With r2SCAN+U, we obtain for Cs2UBr2Cl4 in I4/mmm a U magnetic moment of 1.86 μB.

With r2SCAN+rVV10, we obtain for Na4CeAc3S8 in R-3m a Ce magnetic moment of 1.00 μB.

Calculations on AlCr2S4 in Fd-3m with DFT-r2SCAN yield an Al magnetic moment of 0.03 μB, a Cr magnetic moment of 3.08 μB and a S magnetic moment of -0.05 μB.

Calculations on WMn3Pt12 in P4/mmm with DFT-r2SCAN yield a W magnetic moment of 0.18 μB.

Calculations on YNi6Pd6 in Immm with DFT-r2SCAN yield an Y magnetic moment of -0.06 μB.

Calculations on SrNp2F11 in Ibam with r2SCAN+U yield a Np magnetic moment of 2.18 μB.

Calculations on Ra2EuSbO6 in Fm-3m with DFT-r2SCAN yield a Eu magnetic moment of 5.93 μB.

With DFT-r2SCAN, we obtain for Y3Al in Pm-3m an Y magnetic moment of 0.33 μB and an Al magnetic moment of -0.06 μB.

With r2SCAN+U, we obtain for Sr8CuW3O18 in P-1 a Cu magnetic moment of 0.71 μB.

With r2SCAN+rVV10, we obtain for Pu2Br4Cl in R-3m a Pu magnetic moment of 5.10 μB.

With r2SCAN+U, we obtain for TlCdMoF6 in P-31c a Mo magnetic moment of 1.77 μB.

Calculations on Ba3Ti2O6 in I4/mmm with r2SCAN+U yield a Ti magnetic moment of 0.33 μB.